Calculated properties

the RPA on formation and cohesion (on r²SCAN's orbitals) run on B2 TiRu finished: cohesive energy by the RPA = 6.37 eV per atom
the RPA on formation and cohesion (on r²SCAN's orbitals) run on orthorhombic Fe2Co3Si (Cmmm) finished: cohesive energy by the RPA = 4.52 eV per atom
the RPA on formation and cohesion (on r²SCAN's orbitals) run on monoclinic BaAlBO4 (Cm) finished: cohesive energy by the RPA = 6.06 eV per atom, formation energy by the RPA = -3.14 eV per atom
the RPA on formation and cohesion (on r²SCAN's orbitals) run on CoZn3 (I4/mmm) finished: cohesive energy by the RPA = 1.88 eV per atom